compound  theory  remark  result
a-BSiON (22.2 at.% B, 19.7 at.% Si, 29.1 at.% O and 29.1 at.% N)  r2SCAN+rVV10  a learned potential made the glass  harmonic specific heat at 500 K 1.09 J/g·K; harmonic specific heat at 600 K 1.18 J/g·K
amorphous Hf83Ti9Zr8 oxide  r2SCAN+rVV10  a learned potential made the glass  harmonic specific heat at 100 K 0.123 J/g·K; harmonic specific heat at 150 K 0.184 J/g·K; harmonic specific heat at 200 K 0.232 J/g·K; harmonic specific heat at 250 K 0.268 J/g·K; harmonic specific heat at 300 K 0.295 J/g·K; harmonic specific heat at 400 K 0.328 J/g·K